DFT results

orthorhombic SmPd₂Si (Pnma, orthorhombic); r2SCAN meta-GGA; volume 18.1 Å³/atom
K2TlPbBr6 (P21/c); r2SCAN+rVV10; volume 34.4 Å³/atom
CaPd4In2 (I4/mcm); DFT (PBEsol); volume 19.3 Å³/atom
orthorhombic Ba₄ZnIr₂O₁₀ (Cmc2₁, orthorhombic); r2SCAN meta-GGA; volume 15.2 Å³/atom
rhombohedral In₂Al₅N₄As₃ (R3m, rhombohedral); r2SCAN meta-GGA; volume 16.1 Å³/atom
orthorhombic CsRb₃Br₄ (Cmmm, orthorhombic); r2SCAN+rVV10; volume 41.9 Å³/atom
tetragonal Co₄Cu₅ (I4/mmm, tetragonal); EAM (force field); volume 11.5 Å³/atom
orthorhombic La₃Li₂Sn₂ (Immm, orthorhombic), (001) plane strained biaxially by -2.4%; PET-MAD-S 1.6 (machine-learned potential); volume 28.4 Å³/atom
tetragonal Zr₄Hf₄SiGe₃ (I4mm, tetragonal); DFT-LDA; volume 18.8 Å³/atom
orthorhombic BaAuGe₂ (Cmcm, orthorhombic); r2SCAN meta-GGA; volume 24.7 Å³/atom
tetragonal Li₄WO₅ (I4, tetragonal); SevenNet-l3i5 (machine-learned potential); volume 9.3 Å³/atom
rhombohedral Al₆Ge₅ (R3̄c, rhombohedral); r2SCAN+rVV10; volume 19.9 Å³/atom
tetragonal MgBeSnPbP₄ (I4̄, tetragonal); DFT (PBEsol); volume 22.6 Å³/atom
tetragonal AgAlGeSe₄ (I4̄, tetragonal); DFT (PBEsol); volume 24.3 Å³/atom
Ag2InAsTe4 (I-4); r2SCAN+rVV10; volume 33.4 Å³/atom
orthorhombic TiNiCu₄Al₂ (Pmmm, orthorhombic), (010) plane strained biaxially by -1%; EAM (force field); volume 13.8 Å³/atom